DFT results

| crystal | space group | case | method | surface EA [eV] |
|---|---|---|---|---|
| Ba2LaAlTe5 | Cmc2_1, No. 36 | (100) face, top layer half a plane of Ba2LaAlTe5, then Ba2LaAlTe5, from the bulk band edges | r2SCAN+rVV10 | 3.37 |
| YAsP4 | P2_1/m, No. 11 | (10-1) face, top layer As (out of YAs), then Y (out of YAs) and 2 P, from the bulk band edges | r2SCAN meta-GGA | 4.57 |
| cubic Sr2Si | Fm-3m | (110) surface, ending in half a plane of Sr2Si over Sr2Si, from the bulk band edges | r2SCAN meta-GGA | 2.46 |
| ordered In0.75Al0.25N | Cm, No. 8 | (010) face, top layer In3AlN4, then In3AlN4, from the bulk band edges | HSE06 hybrid DFT | 4.35 |